Simulation summary

Task: estimate the PBE result for GaInScN3 in P3m1.
Answer: unit cell volume (6 atoms) 69.13 Å³

Task: estimate the r²SCAN+U result for Fe2NiO4 in R3m.
Answer: unit cell volume (hexagonal axes, Z = 6) 445.2 Å³

Q: What does SevenNet-0+D3(BJ) (machine-learned potential) give for Nb2O5 in Pmmn?
A: The unit cell volume (14 atoms) is 202.7 Å³.

Q: What does SevenNet-0 (machine-learned potential) give for Al2PtMo5 in P-4m2?
A: The unit cell volume is 123.4 Å³ and the number of formula units Z is 1.

Task: estimate the PET-OMAD-S (machine-learned potential) result for PtRb2C2 in P-3m1.
Answer: unit cell volume 128.0 Å³ and number of atoms in the cell 5

Q: What does r2SCAN give for GaZr2C in C2/m?
A: The unit cell volume is 134.9 Å³ and the number of atoms in the cell is 8.

Task: estimate the SevenNet-0 (machine-learned potential) result for RbNa3F4 in Pm-3m.
Answer: unit cell volume 131.3 Å³ and number of formula units Z 1

Q: What does r2SCAN give for Cu3Pd in R-3m?
A: The unit cell volume (hexagonal axes) is 149.9 Å³ and the number of formula units Z is 3.

Task: estimate the r2SCAN result for SnSrBa2O in P4/mmm.
Answer: unit cell volume (Z = 1) 155.1 Å³

Q: What does PBE give for TiSrO3 in R3m?
A: The unit cell volume (hexagonal axes, Z = 3) is 185.0 Å³.

Task: estimate the LDA+U result for ZnCdSiGeAs4 in I-4.
Answer: unit cell volume 359.9 Å³ and number of formula units Z 2

Q: What does PBE+U give for Cr2BaP4O14 in P-1?
A: The unit cell volume (Z = 1) is 289.4 Å³.

Q: What does PET-OMAD-S (machine-learned potential) give for ZrHfSi2 in Amm2?
A: The unit cell volume is 135.9 Å³ and the number of formula units Z is 2.

Q: What does r2SCAN give for ZnPrCsTe3 in Cmcm?
A: The unit cell volume (Z = 4) is 935.5 Å³.

Q: What does PBE give for CaTiO3 in P4mm?
A: The unit cell volume (5 atoms) is 63.71 Å³.

Q: What does PET-OMat-S (machine-learned potential) give for Rh2TiSi in I4/mmm?
A: The unit cell volume is 110.8 Å³ and the number of formula units Z is 2.